First-principles data

BeAg₂I₂Br₂ in #42
functional: HSE06
remark: doubtful: it includes the strain energy of another functional's geometry
mixing enthalpy with respect to I4̄2m BeAg₂I₄ and I4̄2m BeAg₂Br₄: 0.233 meV atom⁻¹